First-principles data

crystal, space group, case, functional, result
cubic Nb₃Rh, Pm-3n, [110] axis strained uniaxially by -1%, DFT (r2SCAN), lowest optical phonon at the zone centre (negative if imaginary) 108.8 cm⁻¹
rhombohedral K₃TaSeTe₃, R3m, [0001] axis strained uniaxially by +1%, MACE-MPA-0 (machine-learned potential), "energy relative to the unstrained cell 0.272 meV/atom; uniaxial stress, positive in tension 0.217 GPa"
monoclinic Ca₂YRuO₆, Pc, -, DFT (r2SCAN), net moment 0.00 μB/atom
triclinic C₁₃H₁₂AlCl₃N₂, P-1, -, r2SCAN+rVV10, nearest neighbours (N–H) 1.02 Å; nearest neighbours (H–C) 1.08 Å; nearest neighbours (N–C) 1.32 Å; nearest neighbours (C–C) 1.39 Å; nearest neighbours (N–Al) 1.87 Å; nearest neighbours (Al–Cl) 2.13 Å
monoclinic Pb₆S₅Se, C2/m, -, PET-MAD-S 1.6 (machine-learned potential), energy of formation -0.70 eV/atom
tetragonal Ru₂MnGa, P4/mmm, -, DFT (r2SCAN), states at the Fermi level 0.50 per eV per atom
antiperovskite La3InN, Pm-3m, "(111) surface, ending in La3In over N and, on the other side, ending in N over La3In", r2SCAN+rVV10, mean surface energy 1.25 J/m²; mean tensile surface stress averaged over directions 0.6 N/m
Pb3O4, P42/mbc, -, DFT (r2SCAN), elastic constant (C11) 49.2 GPa; elastic constant (C12) 48.3 GPa; elastic constant (C13) 30.8 GPa; elastic constant (C33) 115 GPa; elastic constant (C44) 16.1 GPa; elastic constant (C66) 28.7 GPa